Calculated properties

[r²SCAN] Ca3N2 (C2/m): unit cell volume (30 atoms) = 512.7 Å³, volume per atom = 17.09 Å³
[HSE06+D3] monoclinic C4H7BrINS2 (Cc, monoclinic): unit cell volume (Z = 4) = 935.4 Å³
[r²SCAN] cubic Nb3Sn: unit cell volume (Z = 2) = 149.3 Å³
[revTPSS] Mg2Si (Fm-3m): unit cell volume (Z = 4) = 254.8 Å³, volume per atom = 21.23 Å³
[r²SCAN] orthorhombic In2YAlN4 (Fmm2, orthorhombic): unit cell volume = 468.7 Å³, number of atoms in the cell = 32, volume per atom = 14.65 Å³
[r²SCAN+D3(BJ)] InSbSTe2 (R3m): unit cell volume (hexagonal axes) = 428.5 Å³, number of atoms in the cell = 15
[r²SCAN+rVV10] tetragonal Ta5Co4Mo (P4/mmm, tetragonal): unit cell volume = 144.0 Å³, number of formula units Z = 1
[GGA-PBEsol] InAl2P3 (Cc): unit cell volume (24 atoms) = 526.0 Å³
[r²SCAN+rVV10] orthorhombic CsCuCdS2 (C2221, orthorhombic): unit cell volume (Z = 4) = 520.2 Å³
[r²SCAN] Ni4Mn3Fe2Si3O16 (R3m): unit cell volume (hexagonal axes) = 833.3 Å³, number of atoms in the cell = 84
[LDA] hexagonal PtAl6Ge2 (P-62m, hexagonal): unit cell volume = 147.1 Å³, number of atoms in the cell = 9, volume per atom = 16.35 Å³
[rev-vdW-DF2] HfZrTiSe6 (P312): unit cell volume (Z = 1) = 214.7 Å³
[r²SCAN] TaGa2 (Cmcm): unit cell volume (Z = 4) = 192.1 Å³
[GGA-PBE] Hf3SnO8 (P-43m): unit cell volume = 134.7 Å³, number of formula units Z = 1
[r²SCAN+rVV10] WSn2S6 (C2/m): unit cell volume = 402.2 Å³, number of formula units Z = 2, volume per atom = 22.35 Å³
[r²SCAN] orthorhombic MgSiO3 (Pbca, orthorhombic): unit cell volume (80 atoms) = 831.2 Å³, volume per atom = 10.39 Å³